PET-MAD, harmonic (on a structure that the potential relaxed and DFT didn't) gives Co2 Si2 Zr1 (I4/mmm, #139) a MLIP ratio of the top to the bottom of the first phonon gap (1 if gapless) of 1.23, a ZPE (MLIP) of 51.7 meV/atom, a MLIP vibrational entropy S$_{vib}$ at 298 K of 112.0 J/(mol K) and a harmonic phonon heat capacity at 298 K calculated with a machine-learned potential of 105.5 J/(mol K).
GGA-PBEsol gives Mg8SnGe3 (Pm-3m) a directionally averaged linear coefficient of thermal expansion (CTE) at 300 K of 15.63 ppm/°C, a mean Gruneisen parameter ⟨γ⟩ (300 K) of 1.387, a C$_P$(T = 300 K) of 284.4 J/(mol K) and an entropy (298.15 K) of 371.5 J/(mol K).
When CuGaSe2 (I-42d) is measured, the linear thermal expansion coefficient is 5 10⁻⁶/K (chalcopyrite, along c). GGA-PBEsol gives chalcopyrite copper gallium selenide (CuGaSe2) a lowest optical-branch frequency at the BZ center (negative for an imaginary mode) of 63.94 cm⁻¹, a directionally averaged linear coefficient of thermal expansion (CTE) at 300 K of 7.793 ppm/°C, a mean Gruneisen parameter ⟨γ⟩ (300 K) of 0.905, a C$_P$(T = 300 K) of 95.00 J/(mol K) and an entropy (298.15 K) of 144.88 J/(mol K).
r2SCAN, harmonic, at constant volume predicts that B6 Th1 Zr2 (P6/mmm, #191) has a r2SCAN harmonic phonon heat capacity at 298 K of 151.2 J/(mol K).